According to r²SCAN+U, Cr2HoO8Y (space group F222, #22) has a unit cell volume (Z = 4) of 626.9 Å³.